Ag3AuSe2 (R32, No. 155), +1% axial strain in the [11-20] direction by r²SCAN → lowest optical phonon at the zone centre (negative if imaginary) 51.31 cm⁻¹
Rb2MgFeH6 (P-3m1, No. 164) by r²SCAN → energy above hull 0.0 meV/atom, cohesive energy 2.48 eV/atom, density 2.87 g/cm³
Li4FeNbTe2O12 (P1, No. 1) by r2SCAN+U shifted to the HSE06 gap → onset of direct absorption at 1 per μm 3.83 eV, calculated onset above band gap 0.44 eV, onset of direct absorption at 10 per μm 4.33 eV, direct absorption at 589 nm 0.00 per μm, efficiency of an ideal solar cell 0.5 μm thick by direct absorption 0.4 %
BaPt5Sn2 (Immm, No. 71) by r²SCAN → plasma frequency 3.77 eV, rms Fermi velocity 4.39 ×10⁵ m/s, resistivity times mean free path 17.1 ×10⁻¹⁶ Ω m², lowest plasma frequency 3.33 eV, highest plasma frequency 4.39 eV, resistivity times mean free path along best axis 12.9 ×10⁻¹⁶ Ω m²